DFT results

Ba2TeSe2S [No. 1] by optB88-vdW → unit cell volume 210.9 Å³, number of atoms in the cell 6
wurtzite InAs [No. 186] by DFT-r2SCAN → unit-cell volume (4 atoms) 114.0 Å³
Al3B3N5P [No. 156] by PBE+D3(BJ) → volume of the unit cell (Z = 1) 142.5 Å³
LiMgZnCoMn2O8 [Pmn21] by r2SCAN+U → unit cell volume 273.8 Å³, number of atoms in the cell 28
TiPtAl [P63/mmc] by DFT-r2SCAN → unit cell volume 91.51 Å³, number of formula units Z 2, volume per atom 15.25 Å³
MgPbHfTiO6 [No. 216] by AM05 → unit-cell volume 504.9 Å³, number of formula units Z 4, volume per atom 12.62 Å³
Ca2YGa8 [No. 71] by DFT-r2SCAN → cell volume 455.8 Å³, number of formula units Z 2
La3Mg3Zn8 [No. 71] by DFT-r2SCAN → volume of the conventional unit cell (Z = 2) 588.3 Å³
Hf4ZrCo5 [No. 123] by DFT-r2SCAN (remark: doubtful) → unit-cell volume 160.5 Å³, number of formula units Z 1
ZrTiSi [No. 69] by PET-OMat-S (machine-learned potential) → volume of the conventional unit cell (24 atoms) 421.1 Å³
MoAl [No. 51] by DFT-r2SCAN → unit cell volume 60.63 Å³, number of atoms in the cell 4
BaF2 [No. 194] by DFT-PBEsol → volume of the conventional unit cell 98.17 Å³, number of formula units Z 2